First-principles data

crystal	symmetry	system	method	remark	result
CaB2C2	I4/mcm	V_C center, at the chemical potential limit most favorable to the defect	r2SCAN with HSE06 band edges	further charges may be stable	defect formation energy at mid-gap 1.62 eV
Cs2KMoI6	Fm-3m	-	AM05	-	volume per atom 46.6 Å³ per atom
film of NbC(100) on KTaO3(110)	-	-	r2SCAN+rVV10 with HSE06 band edges	this method failed a lab check: a barrier's change between two metals on one substrate	n-SBH -0.253 eV; p-SBH 3.68 eV
Ga4Ni4Y3	Immm	-	r2SCAN, for the best-conducting or the mean polarisation	above a zero of ε1 at 3.87 eV that is too damped to count	lowest plasmon excitation energy (polarization-averaged or polarized along the best-conducting direction) 14.41 eV
Si2Te3S (20-1) surface	Cm	outermost layer Te, subsurface S and, on the other side, outermost layer Te, subsurface Te and 2 Si	r2SCAN+rVV10	-	surface energy averaged over both terminations 0.14 J/m²; half the trace of the mean surface stress tensor (tensile positive) 0.0 N/m
AcRbS2	R-3m	-	r2SCAN+rVV10	-	VBM-referenced center of mass of the occupied S 3p partial DOS -0.76 eV
Nb6FeSb2	P-62m	-	DFT-PBEsol	-	calculated E_g 0.00 eV
alpha-AgAlO2	-	samarium substituting for silver, at the chemical potentials of the host's decomposition phases	r2SCAN with HSE06 band edges	further charges may be stable	defect formation energy at mid-gap 5.49 eV
Sr2PtZn	R3m	-	MACE-MPA-0 (machine-learned potential)	-	min. optical phonon freq. at Γ (imag. as negative) 73.01 cm^-1
MnLiFr2O4	Cmc21	-	r2SCAN+U	-	modulus of the Mn atomic spin moment with SO coupling 1.55 μB
Mg2Ta2O7 gate dielectric on 4H-SiC	-	-	r2SCAN with hybrid band edges	a learned potential made the glass; this method failed a lab check: barrier for electrons	CBO (Mg2Ta2O7 minus 4H-SiC) 0.612 eV
Co8Mn4Ge3Si	R-3m	-	DFT-r2SCAN	-	lattice parameter a 4.001 Å; c 39.23 Å; density ρ 8.583 g/cm3; mean NN distance 2.427 Å
YScO3	Pnma	-	DFT-r2SCAN	-	onset energy of strong light absorption (abs. coeff. 10/μm) 5.442 eV; spectral reflectance at 589 nm 12.90 %; n(589 nm) 2.121; Im(ñ) at 589 nm 0.000; n(193 nm) 2.854
InK4O3	P-1	-	DFT-r2SCAN	-	zz component of the In electric-field-gradient tensor in its principal axis system 1.32 ×10²¹ V/m²; In quadrupolar asymmetry parameter η_Q 0.95; magnitude of the In quadrupole coupling constant 24.6 MHz; highest In NQR frequency 3.78 MHz
HfTe2 contact to single-layer SnS	-	-	r2SCAN+rVV10	-	W_ad (unrelaxed) 0.301 J/m²; equilibrium interlayer distance d_eq 3.371 Å; WF of the contact 4.875 eV; vacuum-level shift ΔE_vac upon sheet adsorption -0.112 eV
Ru2Li3NaO6	C2/m	-	DFT-r2SCAN	-	n(Ru 4d) per atom summed over filled states 5.9; occupied Ru 4d band center relative to the Fermi level -4.11 eV; n(O 2p) per atom summed over filled states 5.0; occupied O 2p band center relative to the Fermi level -4.51 eV
Al2KRbBr8	R-3	-	r2SCAN+rVV10	-	zz component of the Rb electric-field-gradient tensor in its principal axis system -1.80 ×10²¹ V/m²; Rb quadrupolar asymmetry parameter η_Q 0.00; magnitude of the Rb quadrupole coupling constant 5.82 MHz; highest Rb NQR frequency 2.91 MHz; zz component of the K electric-field-gradient tensor in its principal axis system -0.028 ×10²¹ V/m²; K quadrupolar asymmetry parameter η_Q 0.00
AgCu2Mg3Y3	P-62m	-	DFT-r2SCAN	-	n(Y 4d) per atom summed over filled states 2.3; occupied Y 4d band center relative to the Fermi level -1.57 eV; n(Cu 3d) per atom summed over filled states 9.7; occupied Cu 3d band center relative to the Fermi level -3.12 eV; n(Ag 4d) per atom summed over filled states 9.8; occupied Ag 4d band center relative to the Fermi level -5.52 eV
Bi3LaS6	P21/m	neutral V_La center, μ_La at the La-rich limit	r2SCAN+rVV10	-	formation energy without structural relaxation 10.09 eV
In3AlCl6	Cmc21	-	r2SCAN+rVV10	-	zz component of the Al electric-field-gradient tensor in its principal axis system 0.53 ×10²¹ V/m²; Al quadrupolar asymmetry parameter η_Q 0.98; magnitude of the Al quadrupole coupling constant 1.86 MHz; highest Al NQR frequency 0.495 MHz
Y2Ni3RuP4	P-4m2	-	DFT-r2SCAN	-	magnetisation μ_0M 0.042 T; DOS spin polarization at E_F 30 %
Al8Cu4Y	I4/mmm	-	DFT-r2SCAN	-	volume per atom 15.0 Å³ per atom
VTl2BrCl5	Imm2	-	DFT-HSE06	-	calculated E_g 1.72 eV
NaAcCd2O4	I4/mmm	-	r2SCAN shifted to the HSE06 gap	-	refractive index n (λ → ∞) 2.15; electronic dielectric constant 4.60; n(589 nm) 2.30; optical birefringence (λ → ∞) 0.003; birefringence Δn at 589 nm 0.119; lowest photon energy with direct absorption coefficient α_dir ≥ 1 μm⁻¹ 2.17 eV
Au3MgSc2	P4/mmm	-	DFT-r2SCAN	-	enthalpy of formation -0.79 eV/atom
Tc2CuCsO8	P-3	-	DFT-r2SCAN	-	band gap E_g neglecting spin-orbit coupling (r2SCAN) 1.05 eV
Ni3Zn2O8	C2/m	CB electrons	r2SCAN+U + SOC	The undoped crystal's own electrons and holes change the coefficient by 10 μV/K or more up to 10¹⁹ per cm³ at 900 K, and the second set's often at heavier doping and lower temperature too. Those values hang on the gap, and on giving electrons and holes the same relaxation time. HSE06 gives these bands a gap of 2.32 eV	thermopower at 300 K for a doping level of 1e+18 cm⁻³ -666 μV/K; thermopower at 300 K for a doping level of 1e+19 cm⁻³ -469 μV/K; thermopower at 300 K for a doping level of 1e+20 cm⁻³ -282 μV/K; thermopower at 300 K for a doping level of 1e+21 cm⁻³ -132 μV/K
PdC10N2H8Cl4	P-1	-	r2SCAN+rVV10	-	DOS effective mass m_d* of the conduction band 7.4 mₑ; conduction band effective density of states N_c at 300 K 5.1e+20 cm⁻³; energy separation to the next conduction band 0.20 eV; effective mass of holes 4.5 mₑ; hole DOS effective mass 5.9 mₑ; N_V (300 K) 3.6e+20 cm⁻³
Sc3H2S2	R-3m	spin-orbit: if heavy	r2SCAN with the coupling to phonons	-	Sommerfeld constant from r2SCAN with any spin-orbit coupling correction included 7.94 mJ/(mol K²)
SrPO3F	P21/c	CB electrons	HSE06 + SOC	-	peak thermoelectric power factor per relaxation time at 300 K 2.9 ×10¹⁰ W/(m K² s); peak thermoelectric power factor per relaxation time at 600 K 8.1 ×10¹⁰ W/(m K² s); peak thermoelectric power factor per relaxation time at 900 K 15 ×10¹⁰ W/(m K² s)
K2NaAsCl6	R-3	-	r2SCAN+rVV10	-	energy separation between the two highest valence bands 0.86 eV
MnCaGe (001) surface	P4/nmm	outermost layer Ca, subsurface Ge	DFT-r2SCAN	-	surface energy per unit area 0.51 J/m²